DFT results

Formula	Space group	Functional	Direct absorption onset at α = 1 μm⁻¹ [eV]	Computed absorption onset energy minus bandgap [eV]	Direct absorption onset at α = 10 μm⁻¹ [eV]	α_direct at λ = 589 nm [per μm]	Ideal solar cell efficiency for a 0.5 μm thick absorber with direct absorption only [%]
Tl2UI2Br4	C2/m	r2SCAN+U shifted to the HSE06 gap	3.20	0.51	4.54	0.00	3.2